Computed values

Within r²SCAN with HSE06 band edges, a missing O atom (VO) in In(SeO3)(OH) [P-1, no. 2] (Wyckoff 2i, x = 0.14, y = 0.16, z = 0.71, growth conditions giving the defect its lowest formation energy) (remark: further charges may be stable) is found to have a midgap formation energy of 1.48 eV.
Within r²SCAN with HSE06 band edges, a substitutional Li impurity at the Ca site (LiCa) in CaAl2SiO6 [Cc, no. 9] (optimal growth conditions for forming the defect) (remark: further charges may be stable) is found to have a midgap formation energy of 0.13 eV.